First-principles data

- Ga2N4TiZn (space group No. 31): r2SCAN formation energy from the elements -0.83 eV per atom